DFT results

formula	symmetry	functional	result
CsPbVS4	P21/m	r2SCAN+rVV10	field gradient Vzz (Cs) 4.03 ×10²¹ V/m²; field gradient's asymmetry (Cs) 0.34; quadrupole coupling size (Cs) 0.335 MHz; highest NQR line (Cs) 0.071 MHz; field gradient Vzz (Pb) 19.3 ×10²¹ V/m²; field gradient's asymmetry (Pb) 0.43
Ba₃Mg₃Sn₈	Immm	r²SCAN	resistivity times mean free path along worst axis 60.6 ×10⁻¹⁶ Ω m²